Calculated properties

We ran r2SCAN+U on MoPb2NaF8 (space group P2/m, No. 10) and found that its magnetic moment is 0.00 μB/atom. We ran r2SCAN with HSE06 band edges on a Nb3In contact on Ge (001) (remark: this method failed its lab check) and found that its electron barrier is 0.52 eV and its hole barrier is 0.13 eV. We ran r2SCAN on IrRhLa2Ge2 (space group Pmc21, No. 26) and found that its nearest neighbours (Ir–Ge) is 2.56 Å, its nearest neighbours (Rh–Ge) is 2.61 Å, its nearest neighbours (La–Rh) is 2.92 Å and its nearest neighbours (La–Ir) is 2.94 Å. We ran r2SCAN on Ga5Mo (space group R-3c, No. 167) and found that its electrons per atom (filled shells, Mo 4d) is 5.6, its band centre from the Fermi level (filled shells, Mo 4d) is -2.46 eV, its electrons per atom (filled shells, Ga 4s) is 1.0, its band centre from the Fermi level (filled shells, Ga 4s) is -6.58 eV, its electrons per atom (filled shells, Ga 4p) is 1.9 and its band centre from the Fermi level (filled shells, Ga 4p) is -4.78 eV. We ran r2SCAN on Ni3Ir2Zn2 (space group C2/m) and found that its elastic constant (C11) is 304 GPa, its elastic constant (C12) is 155 GPa, its elastic constant (C13) is 125 GPa, its elastic constant (C22) is 277 GPa, its elastic constant (C23) is 179 GPa and its elastic constant (C33) is 328 GPa. When FeRu4Ga3 (space group I4/mmm) is calculated with r2SCAN, the states at the Fermi level is 0.70 per eV per atom. When P6/mmm BaAg5(11-21) on Pnnm FeP2(010) is calculated with r2SCAN+rVV10 (remark: this method failed a lab check: work of separation), the work of separation is 1.63 J/m². We ran r2SCAN on Au4PtMg (space group C2/c, No. 15) and found that its states at the Fermi level is 0.34 per eV per atom. When a trigonal La2O3 (01-11)/orthorhombic AlGaN2 (100) [wurtzite (11-20)] stack is calculated with r2SCAN+rVV10, the work of separation is 2.16 J/m², the shortest distance across is 1.82 Å and the interface dipole is -1.78 eV. We ran r2SCAN+rVV10 on Ba10Sb4O3 (space group I4/mmm, No. 139) and found that its unscreened plasma energy of free electrons is 2.11 eV, its least unscreened plasma energy over polarisations is 1.04 eV, its lowest plasmon is 1.20 eV, its width of clear window above plasmon is 0.00 eV, its sunlight absorbed by an opaque piece is 68 % and its daylight through a 10 nm film is 57 %. We ran r2SCAN with HSE06 band edges on Ga on the Si site (GaSi) in paracelsian-type Ga2SrSi2O8 (Wyckoff 4e, x = 0.06, y = 0.08, z = 0.74) (remark: further charges may be stable) and found that its transition level above valence band (0/-1) is 2.13 eV and its transition level below conduction band (0/-1) is 3.84 eV. We ran r2SCAN+rVV10 on PuCeH2Br4 (space group P-6m2, No. 187) and found that its nearest neighbours (Ce–H) is 2.30 Å, its nearest neighbours (Pu–H) is 2.30 Å, its nearest neighbours (Pu–Br) is 3.00 Å and its nearest neighbours (Ce–Br) is 3.02 Å. Measurements on Al2TiO5 (Cmcm) find a thermal conductivity of 2 W/(m K) (orthorhombic, ceramic, 293 K). We ran Boltzmann equation in the hybrid HSE06 on beta-aluminium titanate and found that its share of the lattice thermal conductivity that is tunnelling between modes at 300 K by the Boltzmann equation in HSE06 is 7.72 %, its mean width of the phonons, as a share of their frequency, at 300 K by the Boltzmann equation in HSE06 is 2.79 % and its mean lattice thermal conductivity at 300 K by the Boltzmann equation in HSE06 is 11.43 W/(m K). We ran PET-OMat-S (machine-learned potential) on Pd4MnTi3 (space group P4/mmm, No. 123) and found that its volume is 15.1 Å³/atom. We ran r2SCAN+rVV10 with HSE06 band edges on interstitial H (H_i) in In4HgP4S (space group R3m, No. 160) (in the growth limit that most favours this defect) and found that its formation energy with Fermi level in mid gap is 0.98 eV. We ran GFN1-xTB (tight binding) on Sn2Si5C4Ge3 (space group R3m, No. 160) (under 1 GPa pressure) and found that its density of states within about 0.4 eV of the Fermi level is 0.227 states/eV per atom.